Simulation summary

- Ni5Ge3 in Cmmm: r2SCAN shear modulus 53.2 GPa, Young's modulus 145 GPa, Poisson ratio 0.37, density 9.04 g/cm³, hydrostatic bulk modulus 180 GPa, universal anisotropy index 0.31
- OsSi2 in C2/m, #12: PBEsol shear modulus 139 GPa, Young's modulus 345 GPa